Calculated properties

formula & space group & system & method & upper cut-off frequency enclosing 50% of the integrated spectral thermal conductivity κ(ω) for 100 nm grains [cm-1] & upper cut-off frequency enclosing 90% of the integrated spectral thermal conductivity κ(ω) for 100 nm grains [cm-1] \\
\hline
langasite-type La₃Ga₅ZrO₁₄ & - & 300 K & r2SCAN & 64 & 303 \\
Cu₂HgSiSe₄ & I-42m & 300 K & r2SCAN & 35 & 86 \\
CrVAsO6 & P42nm & at 300 K & r²SCAN+U & 147 & 327 \\
Nb2Ir2GaSb & I-42d & at 300 K & r2SCAN & 89 & 167 \\
SrPdVO₅ & P-1 & 600 K & r2SCAN & 66 & 467 \\
GeSeS & P21/c & at 600 K & r²SCAN+rVV10 & 38 & 125 \\
Ba2YAlS5 & Cmc21 & at 300 K & r²SCAN+rVV10 & 60 & 181 \\
SrSnS2 & P21/c & at 300 K & r²SCAN+rVV10 & 53 & 137 \\
BaTiTeO₆ & P312 & 600 K & r2SCAN & 65 & 247 \\
SrZnOS & Cmc2₁ & 300 K & r2SCAN & 72 & 153 \\
Bi₂FeTiO₆ & P1 & 300 K & r²SCAN+U & 46 & 237 \\
cubanite (CuFe2S3) & Pnma & at 300 K & r2SCAN & 51 & 126 \\
V₂O₃F & Cmcm & 600 K & r²SCAN+U & 127 & 342 \\
ZnAlPSe & R3m & 300 K & r2SCAN & 98 & 230 \\
Nb₄N₅ & I4/m & 300 K & r2SCAN & 134 & 226 \\
MgMnSiO₅ & P-1 & 300 K & r²SCAN+U & 235 & 564 \\